Simulation summary

formula, symmetry, functional, result
tetragonal InSn3, #139, PBEsol, cell volume V (Z = 2) 210.7 Å³; volume per atom 26.34 Å³
CaFe2O4, Cmcm, r2SCAN+U, cell volume V (28 atoms) 299.9 Å³; volume per atom 10.71 Å³
rock salt NaH, -, LDA, cell volume V 101.9 Å³; number of atoms in the cell 8
trigonal MgHgS2, #156, PBEsol, cell volume V 95.78 Å³; number of formula units Z 1; volume per atom 23.94 Å³
tetragonal FeAu4, #139, PBEsol, cell volume V (10 atoms) 160.0 Å³; volume per atom 16.00 Å³
monoclinic Ba5PN5, #12, r2SCAN, cell volume V 1055 Å³; number of formula units Z 4
Sr2BiSbO6, R-3, r2SCAN+rVV10, cell volume V (hexagonal axes) 439.6 Å³; number of formula units Z 3; volume per atom 14.65 Å³
rhombohedral MgAlInHfO6, #146, MACE-MPA-0 (machine-learned potential), "cell volume V (hexagonal axes, Z = 3) 340.0 Å³; volume per atom 11.33 Å³"
cubic MnCr2O4, #216, rigid-ion Morse (force field), cell volume V (Z = 8) 616.0 Å³
Sr4Ge4SeS7, P21, r2SCAN+rVV10, cell volume V 765.1 Å³; number of formula units Z 2; volume per atom 23.91 Å³
tetragonal BeInGaTe4, #82, r2SCAN+rVV10, cell volume V (14 atoms) 420.0 Å³
RuAg, Cmmm, PBEsol, cell volume V 60.44 Å³; number of atoms in the cell 4; volume per atom 15.11 Å³